Computed values

HfZrSbP (space group P-6m2) / TM / cell volume V: 163.1 Å³ / number of formula units Z: 2 / volume per atom: 20.39 Å³
MnCoPd (space group I4mm) / MACE-MPA-0 (machine-learned potential) (remark: doubtful: it relaxed to a cell whose proportions differ from the given one's by over 8%) / volume of the conventional unit cell: 80.60 Å³ / number of formula units Z: 2 / volume per atom: 13.43 Å³
CoNi2Al3 (space group Cmmm) / MEAM (force field) / unit cell volume: 143.0 Å³ / number of formula units Z: 2 / volume per atom: 11.92 Å³
Au10CoNi (space group I4/mmm) / PET-OMat-S (machine-learned potential) (remark: not the ground state) / cell volume (24 atoms): 402.8 Å³
Ga4Te2SeS (space group P3m1) / PBEsol+D3 / unit cell volume: 210.1 Å³ / number of atoms in the cell: 8
Cd3SnAs2Te2 (space group Pmc21) / GGA-PBEsol / unit cell volume (16 atoms): 505.1 Å³
CaAgI2Br (space group C2) / r²SCAN / volume of the unit cell: 680.7 Å³ / number of formula units Z: 4
Cu5S4 (space group I-42m) / r²SCAN / volume of the conventional unit cell (18 atoms): 294.3 Å³